Computed values

C₁₅H₁₃Br₂ClN₂O₃ [P1̄] by r2SCAN+rVV10 -> n(C 2p) per atom summed over filled states 2.7, band center ε_2p − E_VBM of occupied C states -5.27 eV, n(H 1s) per atom summed over filled states 0.6, band center ε_1s − E_VBM of occupied H states -6.15 eV, n(O 2p) per atom summed over filled states 4.6, band center ε_2p − E_VBM of occupied O states -4.22 eV
AgYCaSe₃ [P2₁/m] by r2SCAN -> n(Ag 4d) per atom summed over filled states 9.8, band center ε_4d − E_VBM of occupied Ag states -4.17 eV, n(Y 4d) per atom summed over filled states 1.8, n(Se 4p) per atom summed over filled states 4.9, band center ε_4p − E_VBM of occupied Se states -2.46 eV
Sc3FeCo2 [P4/mmm] by r2SCAN -> n(Sc 3d) per atom summed over filled states 2.0, normalized first moment of the occupied Sc 3d projected density of states about EF -1.69 eV, n(Fe 3d) per atom summed over filled states 6.7, normalized first moment of the occupied Fe 3d projected density of states about EF -2.51 eV, n(Co 3d) per atom summed over filled states 7.9, normalized first moment of the occupied Co 3d projected density of states about EF -1.73 eV
ZnAu₆Pd₅ [Immm] by r2SCAN -> n(Pd 4d) per atom summed over filled states 9.5, normalized first moment of the occupied Pd 4d projected density of states about EF -2.17 eV, n(Au 5d) per atom summed over filled states 9.7, normalized first moment of the occupied Au 5d projected density of states about EF -4.23 eV, n(Zn 3d) per atom summed over filled states 10, normalized first moment of the occupied Zn 3d projected density of states about EF -7.39 eV
SnPbCl₆ [R3̄] by r2SCAN+rVV10 -> n(Pb 6s) per atom summed over filled states 2.0, band center ε_6s − E_VBM of occupied Pb states -5.84 eV, n(Pb 6p) per atom summed over filled states 1.2, n(Sn 5s) per atom summed over filled states 1.1, band center ε_5s − E_VBM of occupied Sn states -8.11 eV, n(Sn 5p) per atom summed over filled states 1.8
Co₂S₃ [R3̄] by r2SCAN -> n(Co 3d) per atom summed over filled states 7.6, normalized first moment of the occupied Co 3d projected density of states about EF -2.18 eV, n(S 3p) per atom summed over filled states 4.5, normalized first moment of the occupied S 3p projected density of states about EF -4.05 eV
BaAu2ZnAl [I-4m2] by r2SCAN -> n(Al 3p) per atom summed over filled states 2.7, normalized first moment of the occupied Al 3p projected density of states about EF -3.04 eV
In₂Au₈Mn [C2/m] by r2SCAN -> n(In 5p) per atom summed over filled states 2.5, normalized first moment of the occupied In 5p projected density of states about EF -4.18 eV
GaAsO₄ [I4₁md] by r2SCAN -> n(As 4p) per atom summed over filled states 1.2, band center ε_4p − E_VBM of occupied As states -6.09 eV, n(O 2p) per atom summed over filled states 4.9, band center ε_2p − E_VBM of occupied O states -3.22 eV
Ti3TaNb [C2/m] by r2SCAN -> n(Ti 3d) per atom summed over filled states 2.9, normalized first moment of the occupied Ti 3d projected density of states about EF -1.22 eV, n(Ta 5d) per atom summed over filled states 4.1, normalized first moment of the occupied Ta 5d projected density of states about EF -1.74 eV, n(Nb 4d) per atom summed over filled states 4.5, normalized first moment of the occupied Nb 4d projected density of states about EF -1.64 eV
RhCr₂Te₆ [P3̄1m] by r2SCAN+rVV10 -> n(Te 5p) per atom summed over filled states 4.2, normalized first moment of the occupied Te 5p projected density of states about EF -2.79 eV
KNiH9C2O10 [P-1] by r2SCAN+U -> n(K 3p) per atom summed over filled states 6.0, band center ε_3p − E_VBM of occupied K states -11.74 eV, n(Ni 3d) per atom summed over filled states 8.2, band center ε_3d − E_VBM of occupied Ni states -2.22 eV, n(H 1s) per atom summed over filled states 0.4, band center ε_1s − E_VBM of occupied H states -7.67 eV
Cu₂LiAsSe₄ [I4̄2m] by r2SCAN -> n(Cu 3d) per atom summed over filled states 9.7, band center ε_3d − E_VBM of occupied Cu states -2.13 eV, n(As 4s) per atom summed over filled states 1.6, band center ε_4s − E_VBM of occupied As states -12.66 eV, n(As 4p) per atom summed over filled states 2.8, n(Se 4p) per atom summed over filled states 4.7
CoAs₂F₁₂ [P1̄] by r2SCAN+U+rVV10 -> n(F 2p) per atom summed over filled states 5.5, band center ε_2p − E_VBM of occupied F states -3.35 eV
PbPd₂Tm₂ [P4/mbm] by r2SCAN -> n(Tm 5d) per atom summed over filled states 2.0, normalized first moment of the occupied Tm 5d projected density of states about EF -2.65 eV, n(Pd 4d) per atom summed over filled states 9.3, normalized first moment of the occupied Pd 4d projected density of states about EF -3.51 eV, n(Pb 6s) per atom summed over filled states 1.5, normalized first moment of the occupied Pb 6s projected density of states about EF -8.98 eV
Y4ZnSe2S [P2/m] by r2SCAN -> n(S 3p) per atom summed over filled states 4.7, normalized first moment of the occupied S 3p projected density of states about EF -5.05 eV
TiCrAgSe₄ [Ima2] by r2SCAN -> n(Ag 4d) per atom summed over filled states 9.8, band center ε_4d − E_VBM of occupied Ag states -3.99 eV, n(Cr 3d) per atom summed over filled states 4.7, band center ε_3d − E_VBM of occupied Cr states -2.41 eV, n(Ti 3d) per atom summed over filled states 2.6, band center ε_3d − E_VBM of occupied Ti states -2.99 eV
Al₂GaBiS₆ [C2/c] by r2SCAN+rVV10 -> n(Bi 6s) per atom summed over filled states 1.9, band center ε_6s − E_VBM of occupied Bi states -9.49 eV, n(Bi 6p) per atom summed over filled states 2.1, n(Ga 4s) per atom summed over filled states 1.0, band center ε_4s − E_VBM of occupied Ga states -7.44 eV, n(Ga 4p) per atom summed over filled states 1.7
Ge₂O₃F₂ [P1̄] by r2SCAN -> n(Ge 4s) per atom summed over filled states 0.6, band center ε_4s − E_VBM of occupied Ge states -8.71 eV, n(Ge 4p) per atom summed over filled states 0.9, band center ε_4p − E_VBM of occupied Ge states -5.68 eV, n(O 2p) per atom summed over filled states 5.0, band center ε_2p − E_VBM of occupied O states -3.18 eV
C₁₁H₁₅BO₃ [P1̄] by r2SCAN+rVV10 -> n(O 2p) per atom summed over filled states 4.7, band center ε_2p − E_VBM of occupied O states -4.30 eV
Ga₂ZnBa [R3̄m] by r2SCAN -> n(Ba 5p) per atom summed over filled states 5.9, normalized first moment of the occupied Ba 5p projected density of states about EF -13.73 eV, n(Zn 3d) per atom summed over filled states 9.9, normalized first moment of the occupied Zn 3d projected density of states about EF -7.59 eV, n(Ga 4s) per atom summed over filled states 1.5, normalized first moment of the occupied Ga 4s projected density of states about EF -5.72 eV
Bi₄Rh₄Sr₃ [I4̄3m] by r2SCAN+rVV10 -> n(Rh 4d) per atom summed over filled states 8.5, normalized first moment of the occupied Rh 4d projected density of states about EF -2.49 eV, n(Bi 6s) per atom summed over filled states 1.7, normalized first moment of the occupied Bi 6s projected density of states about EF -11.63 eV, n(Bi 6p) per atom summed over filled states 3.8, normalized first moment of the occupied Bi 6p projected density of states about EF -3.36 eV
alpha-LaB₃O₆ by r2SCAN -> n(O 2p) per atom summed over filled states 4.9, band center ε_2p − E_VBM of occupied O states -3.05 eV
Zn₂Pt₃Sr [P6/mmm] by r2SCAN -> n(Pt 5d) per atom summed over filled states 9.3, normalized first moment of the occupied Pt 5d projected density of states about EF -3.15 eV, n(Zn 3d) per atom summed over filled states 10, normalized first moment of the occupied Zn 3d projected density of states about EF -7.38 eV
AlCo₃ [Fm3̄m] by r2SCAN -> n(Co 3d) per atom summed over filled states 7.8, normalized first moment of the occupied Co 3d projected density of states about EF -2.91 eV, n(Al 3p) per atom summed over filled states 2.7, normalized first moment of the occupied Al 3p projected density of states about EF -4.15 eV
YSc2RhGa3Ge2 [Amm2] by r2SCAN -> n(Ge 4p) per atom summed over filled states 3.1, normalized first moment of the occupied Ge 4p projected density of states about EF -3.41 eV
Bi₃Ni [Im3̄] by r2SCAN+rVV10 -> n(Ni 3d) per atom summed over filled states 8.9, normalized first moment of the occupied Ni 3d projected density of states about EF -2.17 eV, n(Bi 6s) per atom summed over filled states 1.9, normalized first moment of the occupied Bi 6s projected density of states about EF -11.05 eV, n(Bi 6p) per atom summed over filled states 3.2, normalized first moment of the occupied Bi 6p projected density of states about EF -2.97 eV
ScYTe₂ [P3̄m1] by r2SCAN+rVV10 -> n(Y 4d) per atom summed over filled states 2.3, n(Sc 3d) per atom summed over filled states 2.0, normalized first moment of the occupied Sc 3d projected density of states about EF -2.61 eV, n(Te 5s) per atom summed over filled states 1.7, normalized first moment of the occupied Te 5s projected density of states about EF -12.75 eV, n(Te 5p) per atom summed over filled states 4.6
Al₃RhSr [P4/nmm] by r2SCAN -> n(Rh 4d) per atom summed over filled states 8.5, normalized first moment of the occupied Rh 4d projected density of states about EF -3.16 eV, n(Al 3p) per atom summed over filled states 2.4, normalized first moment of the occupied Al 3p projected density of states about EF -3.15 eV
Ba5Sr2Ca5 [C2/m] by r2SCAN -> n(Ba 5p) per atom summed over filled states 6.0, normalized first moment of the occupied Ba 5p projected density of states about EF -14.60 eV
Mg2InNbO6 [R3] by r2SCAN -> n(In 5s) per atom summed over filled states 0.6, band center ε_5s − E_VBM of occupied In states -4.87 eV, n(In 5p) per atom summed over filled states 0.7, band center ε_5p − E_VBM of occupied In states -3.21 eV, n(Nb 4d) per atom summed over filled states 2.5, band center ε_4d − E_VBM of occupied Nb states -3.52 eV
LiTl(IO3)4 [P-1] by r2SCAN+rVV10 -> n(O 2p) per atom summed over filled states 4.9, band center ε_2p − E_VBM of occupied O states -2.33 eV